DFT results

monoclinic ordered KMg₀.₅Cd₀.₅Br₃ (space group P2₁/m) / G0W0 with the Bethe-Salpeter equation (from r2SCAN) (remark: estimated for the indirect exciton, with the direct one at 4.94 eV) / calculated optical gap E_opt from G_0W_0 plus the Bethe-Salpeter equation 4.70 eV
orthorhombic K₂SiP₂ (space group Ibam) / r2SCAN+rVV10 / mean refractive index change per unit pressure 11.93 10⁻³ per GPa / highest photoelastic stress coefficient 28.49 per TPa / maximum acousto-optic figure of merit M_2 for longitudinal waves 18 10⁻¹⁵ s³/kg / highest value of the Brillouin figure n⁷p²/(ρv) 976.1 10⁻⁹ m² s/kg